DFT results

monoclinic In4AlGaN6 in #6, -1% axial strain in the [100] direction
functional: PET-OMat-S (machine-learned potential)
lowest optical phonon frequency at Γ (imaginary shown as negative): 80.62 1/cm

trigonal HfTi2S6 in #162
functional: rVV10
lowest optical phonon frequency at Γ (imaginary shown as negative): 44.60 1/cm

tetragonal In4NAs2Bi in #82
functional: PBEsol
lowest optical phonon frequency at Γ (imaginary shown as negative): 38.66 1/cm

orthorhombic Ba4P2O in #64
functional: PBEsol
lowest optical phonon frequency at Γ (imaginary shown as negative): -27.48 1/cm

Ca2SrCl6 in P-62m
functional: PBEsol
lowest optical phonon frequency at Γ (imaginary shown as negative): -69.32 1/cm
direction-averaged optical dielectric constant: 3.527
mean long-wavelength refractive index: 1.878
ne − no: -0.013

triclinic Mg6SO3Se2 in #1, P = 6 GPa
functional: r2SCAN
lowest optical phonon frequency at Γ (imaginary shown as negative): 84.67 1/cm
direction-averaged optical dielectric constant: 4.260
mean long-wavelength refractive index: 2.064

cubic AuZn3 in #221, lattice parameters set to AuNi3 values
functional: r2SCAN
lowest optical phonon frequency at Γ (imaginary shown as negative): 132.8 1/cm

trigonal KTlO2 in #164
functional: r2SCAN
lowest optical phonon frequency at Γ (imaginary shown as negative): 72.98 1/cm
mean phonon thermal conductivity κph at a temperature of 300 K: 6.341 W/mK
lattice thermal conductivity perpendicular to the c axis at room temperature: 6.605 W/mK
lattice thermal conductivity parallel to c (300 K): 5.815 W/mK
isotopically pure lattice thermal conductivity κ_pure at room temperature, averaged over x, y and z: 6.360 W/mK

1T-NbSe2 in P-3m1, +1.8% shear strain between [11-20] and [0001]
functional: BEEF-vdW
lowest optical phonon frequency at Γ (imaginary shown as negative): 140.8 1/cm

orthorhombic TaVIr2O8 in #71, ε_biax = +1% in the (001) plane, all other strains zero
functional: PET-OMat-S (machine-learned potential)
lowest optical phonon frequency at Γ (imaginary shown as negative): 108.7 1/cm

1T-PdSe2, -1% axial strain in the [0001] direction
functional: r2SCAN
lowest optical phonon frequency at Γ (imaginary shown as negative): 132.3 1/cm

orthorhombic C5H3At2N in #42
functional: BEEF-vdW
lowest optical phonon frequency at Γ (imaginary shown as negative): 16.50 1/cm